First-principles data

Q: What does r2SCAN meta-GGA give for NaTcO(AsO4) (Pnma)?
A: The K_0 is 118 GPa.

Task: estimate the r2SCAN+rVV10 result for La₂SnBi (Cmcm).
Answer: V/N 34.3 A^3/atom